Compound & Space group & Case & Method & Result & expt. \\
\hline
Li$_{2}$TiTeO$_{6}$ & R3, rhombohedral & - & DFT (r2SCAN) & density 4.818 g/cc; avg. NN distance r$_{NN}$ 1.919 Å; lattice parameter a 5.045 Å; cell length c 13.38 Å; average distance from the Ti site to its 6 nearest neighbors 1.966 Å & - \\
ThOBr$_{2}$ & P6$_{3}$/mmc, hexagonal & - & rev-vdW-DF2 & density 6.74 g/cc; decomposition energy (negative if stable) -25 meV per atom & - \\
Rb$_{2}$GeBr$_{2}$Cl$_{2}$ & I4/mmm, tetragonal & - & r2SCAN+rVV10 & density 3.29 g/cc; decomposition energy (negative if stable) 60 meV per atom; cohesive energy 3.15 eV/atom & - \\
FrSb$_{3}$F$_{10}$ & C2/m, monoclinic & - & DFT (r2SCAN) & density 4.61 g/cc; decomposition energy (negative if stable) 69 meV per atom & - \\
U$_{2}$BC$_{2}$ & I4/mmm, tetragonal & - & DFT (r2SCAN) & density 12.92 g/cc; cohesive energy 6.89 eV/atom; density of states at the Fermi level 0.671 per eV per atom & - \\
UO$_{3}$·H$_{2}$O & Cc, monoclinic & non-spin-polarized & r2SCAN+rVV10 & density 6.99 g/cc; cohesive energy 5.41 eV/atom & UO3(H2O) (β, Pbca): density 5.67 g/cm³ \\
LaThTaO$_{6}$ & P$\bar{6}$2c, hexagonal & - & DFT (r2SCAN) & density 8.19 g/cc; decomposition energy (negative if stable) 46 meV per atom; cohesive energy 7.57 eV/atom & - \\
KVOF4 & P21/c & - & r2SCAN+rVV10 & density 3.14 g/cc; decomposition energy (negative if stable) -70 meV per atom; cohesive energy 4.84 eV/atom & - \\
MoSI & P$\bar{1}$, triclinic & - & DFT (r2SCAN) & density 5.65 g/cc; decomposition energy (negative if stable) 133 meV per atom; cohesive energy 3.88 eV/atom & - \\
MgCrO$_{3}$ & Pc, monoclinic & - & r2SCAN+U+rVV10 & density 4.33 g/cc & - \\
CsPt$_{4}$Al$_{4}$ & I4/m, tetragonal & - & DFT (r2SCAN) & density 9.30 g/cc; decomposition energy (negative if stable) 208 meV per atom; cohesive energy 4.98 eV/atom; density of states at the Fermi level 0.38 per eV per atom & - \\
LiCuAl$_{2}$Se$_{4}$ & I$\bar{4}$, tetragonal & - & r2SCAN+rVV10 & density 4.16 g/cc; decomposition energy (negative if stable) 6 meV per atom; cohesive energy 3.99 eV/atom & - \\